Simulation summary

compound & space group & functional & result \\
\hline
La$_{3}$Re$_{2}$O$_{10}$ & C2/m & r2SCAN meta-GGA & vibrational entropy (50 K) 30 J/(mol K); vibrational entropy (100 K) 94 J/(mol K); vibrational entropy (200 K) 220 J/(mol K); vibrational entropy (298 K) 327 J/(mol K); vibrational entropy (600 K) 554 J/(mol K); vibrational entropy (1000 K) 736 J/(mol K) \\
KNa$_{2}$ZnF$_{6}$ & P2$_{1}$/c & r2SCAN meta-GGA & energy above hull 44 meV/atom; cohesive energy 3.55 eV/atom; states at Fermi level 0.47 per eV per atom; unenhanced Sommerfeld coefficient 11.2 mJ/(mol K²); density 3.17 g/cm³ \\
TiIrGe & F$\bar{4}$3m & r2SCAN meta-GGA & mean linear thermal expansion coefficient at 300 K 7.321 10⁻⁶/K; mean Grüneisen parameter at 300 K 1.663; heat capacity at constant pressure at 300 K 73.92 J/(mol K); entropy at 298.15 K 102.33 J/(mol K) \\
La2Nb2N5 & C2/m & r2SCAN meta-GGA & energy above hull 40 meV/atom; cohesive energy 6.41 eV/atom; states at Fermi level 0.17 per eV per atom; unenhanced Sommerfeld coefficient 3.60 mJ/(mol K²); density 6.73 g/cm³ \\